Simulation summary

NbI4 (niobium tetraiodide) (space group Cmc21, orthorhombic), V_Nb, Δμ from equilibrium with the host's decomposition products | r²SCAN+rVV10 with HSE06 band edges (remark: further charges may be stable) | defect formation energy ΔHD,q (q = +2, EF = EV) 2.27 eV | defect formation energy ΔHD,q (q = +1, EF = EV) 2.21 eV | defect formation energy ΔHD,q (q = 0, EF = EV) 2.57 eV | defect formation energy ΔHD,q (q = -1, EF = EV) 2.86 eV
Ag2ZnSiS2Te2 (space group C2, monoclinic) | PET-MAD-S 1.6 (machine-learned potential) | Voigt–Reuss–Hill shear modulus 18.17 GPa | Young's modulus (Voigt–Reuss–Hill average) 48.67 GPa | ν_VRH 0.340 | polycrystalline P-wave velocity 3.768 km/s | aggregate shear-wave velocity VS 1.857 km/s | elastic Debye temperature θD 213.0 K
4H-silicon carbide, Ru_i | DD-RSH-CAM | ZPL energy for hole capture by the +1 charge state 2.24 eV | structural relaxation energy after a defect of charge +1 captures a hole 0.38 eV | average vibrational quantum for hole capture by a center of charge +1 95 meV | lower bound on the HR factor for hole capture at charge +1 4.0 | classical activation energy for non-radiative capture of a hole by the defect with charge +1 2.26 eV | peak photon energy emitted if hole capture by the +1 charge state is radiative 1.86 eV
γ-lead orthovanadate | r2SCAN | electron density-of-states effective mass 12 m₀ | effective density of states in the conduction band at 300 K 1e+21 cm^-3 | energy difference between the first and second conduction bands 0.00 eV | hole effective mass 2.0 m₀ | hole DOS effective mass 7.3 m₀ | effective density of states at the valence band edge at 300 K 5e+20 cm^-3
Ti3NbO8 (space group P2/m, monoclinic) | r²SCAN+U | total magnetic moment per atom 0.04 μ_B/atom
Sc4FePt (space group C2/c, monoclinic) | r2SCAN | theoretical density 5.88 g cm⁻³
Ca3LaZn4 (space group P4/mmm) | r2SCAN | number of electrons in occupied 5d states per La atom 3.4 | occupied La 5d band centre relative to EF -1.51 eV | number of electrons in occupied 4f states per La atom 0.2 | occupied La 4f band centre relative to EF -0.80 eV | number of electrons in occupied 3d states per Zn atom 10 | occupied Zn 3d band centre relative to EF -7.18 eV
amorphous Sb32Si7Te61 | r²SCAN+rVV10 (remark: a learned potential made the glass; its conductivities tend to be high) | Cahill-Watson-Pohl minimum thermal conductivity at T = 300 K 0.24 W/m-K | high-temperature minimum thermal conductivity (Cahill model) 0.24 W/m-K | longitudinal speed of sound 2.25 km/s | transverse sound velocity 1.22 km/s
CuMnVO4 (space group Cmcm, orthorhombic) | r²SCAN+U | computed smallest valence-to-conduction band separation at the same k-point 1.97 eV
(20-1)-oriented Mn2IF3 surface (space group C2, monoclinic) | r²SCAN+U | surface energy 0.14 J/m2
Li2HfCl6 (space group R-3), sheet, 1 layer | rVV10 | surface ionisation energy 8.22 eV
Y2CrAuC (space group P4/mmm) | r2SCAN | reflectance at 450 nm 44 % | reflectance at 550 nm 41 % | reflectance at 633 nm 47 % | reflectance at 650 nm 47 %